Crystal & Theory & Spin moment per Ni atom [μB] \\
\hline
Heusler AlHfNi$_2$ & optB88-vdW & 0.00 \\